Formula & Space group & System & Functional & Remark & Result \\
\hline
MoMnRh2 & I4/mmm, #139 & - & DFT (r2SCAN) & - & elastic constant C11 281 GPa; elastic constant C12 169 GPa; elastic constant C13 183 GPa; elastic constant C33 361 GPa; elastic constant C44 142 GPa; elastic constant C66 152 GPa \\
SrCaSb4 & Pm, #6 & - & r²SCAN+rVV10 & - & elastic constant C11 58.4 GPa; elastic constant C12 31.2 GPa; elastic constant C13 17.3 GPa; elastic constant C22 75.3 GPa; elastic constant C23 28.1 GPa; elastic constant C33 52.2 GPa \\
BaMnS2 & Cmcm, #63 & (010) face, outermost layer S, subsurface Ba & r²SCAN+rVV10 & - & Δz of surface S (positive away from the slab center) -0.08 Å \\
Ag2Ta4O11 & R-3c, #167 & electron carriers & r²SCAN + SOC & - & Seebeck coefficient S at T = 600 K and doping concentration 1e+18 cm⁻³ -558 μV K⁻¹; Seebeck coefficient S at T = 600 K and doping concentration 1e+19 cm⁻³ -364 μV K⁻¹; Seebeck coefficient S at T = 600 K and doping concentration 1e+21 cm⁻³ -95 μV K⁻¹ \\
hexagonal Dy(OH)3 & - & electron carriers & hybrid DFT (HSE06) & - & Seebeck coefficient S at room temperature and doping concentration 1e+18 cm⁻³ -419 μV K⁻¹; Seebeck coefficient S at room temperature and doping concentration 1e+19 cm⁻³ -227 μV K⁻¹; Seebeck coefficient S at room temperature and doping concentration 1e+20 cm⁻³ -77 μV K⁻¹ \\
BaScSe2F & P4/mmm, #123 & - & DFT (r2SCAN) & - & strongest IR peak position 178 1/cm; IR intensity of the most intense mode 1212 km/mol; IR intensity summed over all modes 2861 km/mol; highest polar longitudinal optical phonon frequency 438 1/cm \\
C7H6O4S & P21/c, #14 & - & r²SCAN+rVV10 & - & 3p orbital population per S atom (occupied states) 3.7; S 3p-band center vs. VBM (occupied states) -2.97 eV \\
RbCrP2Se4S3 & C2, #5 & - & r²SCAN+rVV10 & - & cell volume per atom 25.7 Å^3/atom \\
SrMg2Cd9 & I41/amd & - & DFT (PBEsol) & - & enthalpy of formation -0.18 eV atom⁻¹ \\
AgCu2SbSe4 & I-42m & holes & r²SCAN + SOC & The undoped crystal's own electrons and holes change the coefficient by 10 μV/K or more up to 10²⁰ per cm³ at 300 K, up to 10²⁰ at 600 K and up to 10²¹ at 900 K, and the second set's often at heavier doping and lower temperature too. Those values, of which some even have their sign reversed, hang on the overlap, and on giving electrons and holes the same relaxation time. r2SCAN can close a real gap & maximum S²σ/τ at room temperature for abs(S) ≥ 100 μV/K 11 ×10¹⁰ W/(m K² s) \\
cubic CaF2(110)/cubic Pr2O3(110) & - & - & r²SCAN+rVV10 with HSE06 band edges & 4f levels left out & valence-band edge of the film above that of the substrate -2.91 eV; conduction-band edge of the film above that of the substrate 1.53 eV \\
Tl2RhCl6 & R-3, #148 & - & r²SCAN+rVV10 & - & 6s orbital population per Tl atom (occupied states) 1.9; Tl 6s-band center vs. E_F (occupied states) -3.14 eV; 6p orbital population per Tl atom (occupied states) 0.8; 4d orbital population per Rh atom (occupied states) 7.4; Rh 4d-band center vs. E_F (occupied states) -2.78 eV; 3p orbital population per Cl atom (occupied states) 5.3 \\